First-principles data

According to DFT (PBEsol), a (10-10)-oriented trigonal ZnCaO2 surface in P3121, #152 (11.0 Å thick layer) has a surface energy σ of 1.00 J/m^2.

At the r2SCAN + spin-orbit coupling level, tetragonal AlWFe2 in P4/mmm, #123 shows an orbital moment μL of Fe for spins parallel to the c axis of 0.092 μB and an orbital moment μL of Fe for spins parallel to the a axis of 0.088 μB.

At the r2SCAN with HSE06 band edges level, interstitial O in scheelite hafnium germanate shows a trap level Et − Ev (2+/+) of 0.66 eV, a trap depth Ec − Et (2+/+) of 5.56 eV, a trap level Et − Ev (+/0) of 1.05 eV, a trap depth Ec − Et (+/0) of 5.16 eV, a trap level Et − Ev (0/2-) of 2.88 eV and a trap depth Ec − Et (0/2-) of 3.34 eV.

According to r2SCAN with hybrid band edges, the amorphous SiN0.19O1.71–GaN interface (remark: a learned potential made the glass) has a valence band offset (hole barrier) of 1.54 eV.

At the r2SCAN meta-GGA level, full-Heusler TiFe2Si shows a Si rms displacement ⟨u²⟩^(1/2) per Cartesian component at 0 K of 4.3 pm, a Si rms displacement ⟨u²⟩^(1/2) per Cartesian component at 300 K of 5.7 pm, a Ti rms displacement ⟨u²⟩^(1/2) per Cartesian component at 0 K of 3.6 pm, a Ti rms displacement ⟨u²⟩^(1/2) per Cartesian component at 300 K of 5.1 pm, a Fe rms displacement ⟨u²⟩^(1/2) per Cartesian component at 0 K of 3.4 pm and a Fe rms displacement ⟨u²⟩^(1/2) per Cartesian component at 300 K of 5.0 pm.

At the r2SCAN+rVV10 level, orthorhombic NiGe(001) on top of orthorhombic CoAsS(010) shows a closest atomic contact across the interface of 2.18 angstrom and an interface dipole barrier of -0.50 eV.

At the r2SCAN+rVV10 level, triclinic C17H14NOP in P-1, #2 shows an O 2p orbital occupancy per atom of 4.7, a DOS-weighted average of E − E_VBM over occupied O 2p states of -3.11 eV, a N 2p orbital occupancy per atom of 3.6 and a DOS-weighted average of E − E_VBM over occupied N 2p states of -6.42 eV.

At the r2SCAN meta-GGA level, monoclinic In4N3P in Cm, #8 shows an atomic volume of 17.8 Å3/atom.

According to r2SCAN+rVV10, Fm-3m LaSe(100) on R-3c AlF3(01-12) (remark: this method failed a lab check: work of separation) has a W_sep of 0.631 J/m^2.

At the r2SCAN+rVV10 level, orthorhombic BeZnTe2 in Pmn21, #31 shows a convex hull distance ΔE_hull of 24 meV atom⁻¹, a cohesive energy per atom of 3.12 eV atom⁻¹, a density ρ of 5.44 g/cm^3 and a formation energy E_f calculated with spin–orbit coupling (SOC) of -0.463 eV atom⁻¹.

According to r2SCAN meta-GGA, Cl as an interstitial at the interface of SiO2 on Si0.75Ge0.25(001) (0.83×10¹⁴ per cm²) (remark: another sort of site lies lower; a nearly equal site gives another shift; an idealized interface; this method failed its lab check) has an E_seg (relative to bulk Si0.75Ge0.25) of -1.95 eV.

Experiment gives Cu on MgO a work of adhesion of 1.92 J/m² ((100) face, 298 K, solid Cu film, assumes film roughness factor 1.14, adsorption calorimetry). According to r2SCAN+rVV10, Cu(001) on MgO(110) (rock salt structure) (remark: this method failed a lab check: a work of adhesion's change between two substrates) has a W_sep of 1.83 J/m^2, a min(W_sep, 2γ_metal) of 1.83 J/m^2 and a contact angle of 95 deg.

According to r2SCAN meta-GGA, tetragonal barium metaniobate (BaNb2O6) in P4/m, #83 has an in-plane (ab) electron effective mass of 16 m₀ and an electron effective mass me* along the c direction of 0.40 m₀.

According to SevenNet-0+D3(BJ) (machine-learned potential), monoclinic Bi2OTe2 in C2/m, #12 has a lowest ω_opt(Γ) (< 0 if imaginary) of 26.56 1/cm.

According to r2SCAN meta-GGA, tetragonal IrNi12Ge3 in P4/mmm, #123 has a formation enthalpy of -0.15 eV atom⁻¹.

According to HSE06 hybrid DFT, VPb in P213 (remark: doubtful: the cell is unstable against strain in DFT) has a c11 of 105.9 GPa, a c12 of 121.5 GPa and a c44 of -253.8 GPa.

According to r2SCAN+rVV10, tetragonal Ga2BiTe4 in I4/m, #87 has an electron DOS effective mass of 0.88 m₀, an electron effective density of states (Nc) at 300 K of 2.1e+19 per cm³, an energy offset of the next same-spin conduction band of 1.30 eV, an effective mass of a hole (m*h) of 0.52 m₀, a hole DOS mass mdh of 2.2 m₀ and an effective DOS Nv (T = 300 K) of 8.3e+19 per cm³.

According to r2SCAN shifted to the HSE06 gap, tetragonal Ag5AsO4Se in P4/nmm, #129 has a long-wavelength refractive index of 2.46, a high-frequency dielectric constant of 6.07, a n(589 nm) of 2.66, a long-wavelength birefringence of 0.086, a refractive-index anisotropy at 589 nm of 0.121 and a direct absorption edge (α = 1 μm⁻¹) of 1.49 eV.

According to r2SCAN+rVV10, orthorhombic RhBiTe in Pca21, #29 has a calculated band-gap energy of 0.07 eV.

At the r2SCAN+rVV10 level, monoclinic Sn2Ru8Fe2Ti5Si3 in C2/m, #12 shows a shear modulus of elasticity of 139 GPa and an elastic modulus (E) of 352 GPa.

According to r2SCAN meta-GGA, La2Ti2O7 in P21 has a r2SCAN phonon thermal conductivity in the a direction at 300 K from Boltzmann transport theory of 2.38 W m⁻¹ K⁻¹, a phonon thermal conductivity along b at 300 K from r²SCAN Boltzmann transport calculations of 2.17 W m⁻¹ K⁻¹, a phonon thermal conductivity along the c axis at 300 K from r2SCAN Boltzmann transport calculations of 1.09 W m⁻¹ K⁻¹, a Λ50 at 300 K (phonon BTE, r2SCAN) of 8.5 nm, an average lattice thermal conductivity κL at 300 K without isotope scattering (Boltzmann transport equation, r2SCAN) of 1.87 W m⁻¹ K⁻¹ and a four-phonon contribution to the total scattering rate of heat-carrying phonons at 300 K (BTE, r2SCAN) of 10.5 %.

According to HSE06 hybrid DFT, orthorhombic Ru2TiHfH6 in Amm2, #38 has a largest magnitude of the magnetisation integrated over one Ti-centred atomic sphere of 0.27 μB.

At the r2SCAN with HSE06 band edges level, a Ca monovacancy in cubic calcium nitride fluoride (Ca2NF) in Fd-3m, #227 shows a trap level Et − Ev (-/2-) of 1.55 eV and a trap depth Ec − Et (-/2-) of 1.45 eV.

According to r2SCAN+rVV10, rhombohedral TmRbS2 in R-3m, #166 has a Rb-site Vzz of -7.65 ×10²¹ V/m², an asymmetry parameter η of the Rb EFG tensor of 0.00, a magnitude of e²qQ/h at the Rb site of 24.7 MHz and a highest pure quadrupole resonance frequency of rubidium of 12.3 MHz.

At the HSE06 hybrid DFT level, holes trapped by the film itself in GeO2 glass (site-averaged) (remark: this method failed its lab check; a learned potential made the glass) shows a trap level Et − Ev (2+/+) of 0.91 eV, a trap depth Ec − Et (2+/+) of 4.32 eV, a trap level Et − Ev (+/0) of 0.50 eV, a trap depth Ec − Et (+/0) of 4.72 eV, a trap level Et − Ev (2+/0) of 0.70 eV and a trap depth Ec − Et (2+/0) of 4.52 eV.

According to HSE06 + spin-orbit coupling, stannite silver zinc tin sulfide has a Seebeck tensor component Saa at 900 K without doping of -522 μV/K and an intrinsic c-axis thermopower at 900 K of -460 μV/K.

At the HSE06 + spin-orbit coupling level, Ba4Au2AsP in P2/m shows an intrinsic Seebeck coefficient at 600 K with DOS scattering of -778 μV/K and an intrinsic Seebeck coefficient at 900 K with DOS scattering of -516 μV/K.

At the a dielectric-dependent hybrid + spin-orbit coupling level, KTaO3/KTa0.5Nb0.5O3 on KTa0.5Nb0.5O3(001) shows a VBO (KTaO3 − KTa0.5Nb0.5O3) of -0.110 eV, a calculated bandgap of KTaO3 of 3.770 eV and a calculated bandgap of KTa0.5Nb0.5O3 of 3.288 eV.

According to evGW0@r2SCAN, orthorhombic Na3HF2 in Immm, #71 (ε_[001] = +1.6%, uniaxial) has a calculated band-gap energy of 8.63 eV.

At the r2SCAN + spin-orbit coupling level, electrons in Bi2O2(SO4) in C2/c shows a thermoelectric power at 900 K and a carrier density of 1e+18 cm⁻³ of -710 μV/K, a thermoelectric power at 900 K and a carrier density of 1e+19 cm⁻³ of -512 μV/K, a thermoelectric power at 900 K and a carrier density of 1e+20 cm⁻³ of -318 μV/K and a thermoelectric power at 900 K and a carrier density of 1e+21 cm⁻³ of -152 μV/K.

According to r2SCAN meta-GGA, kappa-phase Mo4Hf9As has a Hf 5d projected DOS at the Fermi level (states/eV per Hf atom) of 0.49, a Mo 4d projected DOS at the Fermi level (states/eV per Mo atom) of 0.51, an As 4s projected DOS at the Fermi level (states/eV per As atom) of 0.009 and an As 4p projected DOS at the Fermi level (states/eV per As atom) of 0.056.

At the HSEsol level, rhombohedral IrMg24N15 in R-3, #148 shows an atomic volume of 12.5 Å3/atom.